First-principles data

| compound | space group | case | functional | remark | top zone-centre optical mode [1/cm] |
|---|---|---|---|---|---|
| WV2S2Se4 | Cm | - | rVV10 | without LO-TO splitting | 373 |
| Sc2TiN3 | I4/mmm | - | r2SCAN meta-GGA | without LO-TO splitting | 626 |
| CaMgGe | P6_3/mmc | - | SevenNet-0 (machine-learned potential) | without LO-TO splitting | 261 |
| InGa3P2As2 | P3m1 | under 4 GPa | DFT (PBEsol) | without LO-TO splitting | 385 |
| Li2TlI3 | P-4m2 | - | PET-MAD-S 1.6 (machine-learned potential) | without LO-TO splitting | 345 |
| MgRhF6 | R-3 | - | r2SCAN meta-GGA | without LO-TO splitting | 630 |
| TiPtNi2Ge2 | P4mm | - | DFT (PBEsol) | without LO-TO splitting | 294 |
| ZnCN2 | P63/mmc | - | DFT-LDA | without LO-TO splitting | 2268 |